First-principles data

Al2 Ni1 Pt1 (Fm-3m) by DFT-r2SCAN → compression modulus 191 GPa
amorphous BCN:H (20 at.% B, 12 at.% C, 18 at.% N and 50 at.% H, 2.376 g/cc) by r²SCAN+rVV10 (remark: a learned potential made the glass; the glass is under strong stress) → ε∞ 4.54, static dielectric constant κ 6.54
C14H15BrN2O (P-1) by r²SCAN+rVV10 → formation energy per atom -0.10 eV per atom
C7H7NO6Zn (C2/c) by r²SCAN+rVV10 → elastic modulus c11 127 GPa, elastic modulus c12 41.0 GPa, elastic modulus c13 12.1 GPa, elastic modulus c22 113 GPa, elastic modulus c23 23.1 GPa, elastic modulus c33 24.8 GPa